First-principles data

Compound; Symmetry; Case; Method; Result
Ni2PtP; Cmcm, No. 63; -; r2SCAN; "color coordinate L* 76; a* 3; colour coordinate b* 6; CIELAB chroma C* 7"
CaMg2Au4; I4/mmm, No. 139; -; r2SCAN; "critical temperature Tc (Coulomb pseudopotential μ* = 0.10) 0.00 K; critical temperature Tc (Coulomb pseudopotential μ* = 0.16) 0.00 K"
CrPt4; P-1, No. 2; (100) plane strained biaxially by -1.2%; r2SCAN; magnetization M 0.00 μB per atom
TaSiSe; P4/nmm, No. 129; -; r²SCAN+rVV10; DOS at EF with SOC 0.36 per eV per atom
C8H18BrNO2SZn; P-1; -; r²SCAN+rVV10; calculated direct gap Eg^dir 4.62 eV
NiRu2Ir6; C2/m; -; r2SCAN; "mean Bader charge on nickel atoms 0.25 e; mean Bader charge on ruthenium atoms 0.33 e; mean Bader charge on iridium atoms -0.15 e"
Lu4Al2O9 (LuAM); P21/c, No. 14; -; r2SCAN; elastic constant C46 4.0 GPa
BaAl2GaSi; I4mm, No. 107; -; HSE06; compression modulus 59 GPa
Mn3O2F4; P42/mnm, No. 136; -; r²SCAN+U; "E_hull 30 meV per atom; volumetric mass density 4.25 g/cc"
CsPtOsO6; Imma, No. 74; -; HSE06; calculated Eg 0.00 eV
Fr4RbBr4; I4/m, No. 87; -; r²SCAN+rVV10; average volume per atom 53.5 A^3/atom
CaCu3O4; Pm-3n; -; r2SCAN; calculated Eg 0.20 eV